Calculated properties

formula & symmetry & method & remark & result \\
\hline
Fe$_8$IrNb$_3$ & P3m1 & r²SCAN & - & unit cell volume 160.1 Å³; number of formula units Z 1; volume per atom 13.34 Å³ \\
NiAs-type molybdenum mononitride & P6$_3$/mmc & GGA-PBEsol & - & unit cell volume 39.02 Å³; number of formula units Z 2 \\
CdNaPt$_4$Si$_2$ & I4/mmm & r²SCAN & - & unit cell volume (16 atoms) 269.3 Å³ \\
lanthanum yttrium oxide & P2$_1$/m & r²SCAN & - & unit cell volume (10 atoms) 187.1 Å³ \\
LiFeO2 & P63mc & r2SCAN+U & - & unit cell volume 147.5 Å³; number of atoms in the cell 16 \\
NaAg2Cl3 & I4/mmm & GGA-PBEsol & - & unit cell volume (12 atoms) 247.7 Å³ \\
Al$_6$Co$_5$Fe$_5$Si$_4$ & I$\bar{4}$ & GGA-PBEsol & - & unit cell volume 430.0 Å³; number of atoms in the cell 40 \\
FeGeHY & P4/nmm & GGA-PBEsol & - & unit cell volume (Z = 2) 109.8 Å³ \\
Ba$_2$O$_6$TaTi & Fm$\bar{3}$m & MACE-MPA-0 (machine-learned potential) & - & unit cell volume 550.2 Å³; number of atoms in the cell 40 \\
H4NI & P4/nmm & PET-MAD-S 1.6+D3(BJ) (machine-learned potential) & - & unit cell volume 157.1 Å³; number of atoms in the cell 12 \\
MoTi$_5$ & P4/mmm & r2SCAN-L & - & unit cell volume 101.4 Å³; number of atoms in the cell 6; volume per atom 16.90 Å³ \\
CaF$_6$LiZn & P312 & PET-MAD-S 1.6 (machine-learned potential) & - & unit cell volume (Z = 1) 110.1 Å³ \\
ordered Ta$_{0.5}$Nb$_{0.5}$Al$_2$ & F$\bar{4}$3m & r²SCAN & - & unit cell volume (24 atoms) 375.6 Å³; volume per atom 15.65 Å³ \\
Br$_5$Ce$_2$ & P2$_1$/m & PET-OMat-S (machine-learned potential) & doubtful: it relaxed to a cell whose proportions differ from the given one's by over 8% & unit cell volume (14 atoms) 518.6 Å³ \\
BeMg$_2$S$_4$Zn & P$\bar{4}$2m & DFT-LDA & - & unit cell volume 150.4 Å³; number of formula units Z 1; volume per atom 18.80 Å³ \\
zinc-blende gallium antimonide & - & r²SCAN & - & unit cell volume (Z = 4) 230.7 Å³ \\
SSe$_3$Si$_2$ & Cm & r2SCAN+rVV10 & - & unit cell volume 326.2 Å³; number of formula units Z 2; volume per atom 27.19 Å³ \\
layered perovskite distrontium ruthenate & - & vdW-DF2 & - & unit cell volume 205.9 Å³; number of formula units Z 2 \\
BaZnOS & Cmcm & vdW-DF2 & - & unit cell volume (Z = 4) 340.3 Å³; volume per atom 21.27 Å³ \\
GeSi$_3$V$_4$ & R3 & GGA-PBEsol & - & unit cell volume (hexagonal axes) 316.5 Å³; number of formula units Z 3 \\
AlGa$_3$I$_4$S$_4$ & Cm & PET-OMAD-S+D3(BJ) (machine-learned potential) & doubtful: it relaxed to a cell whose proportions differ from the given one's by over 8% & unit cell volume (24 atoms) 629.0 Å³ \\
Li$_3$SSe$_3$V & R3m & SevenNet-0 (machine-learned potential) & - & unit cell volume (hexagonal axes, 24 atoms) 684.5 Å³; volume per atom 28.52 Å³ \\
AlGaTe$_3$ & Cc & r²SCAN & - & unit cell volume 645.4 Å³; number of atoms in the cell 20; volume per atom 32.27 Å³ \\
TiSi2O6 & C222 & optB88-vdW & - & unit cell volume (18 atoms) 285.6 Å³; volume per atom 15.87 Å³ \\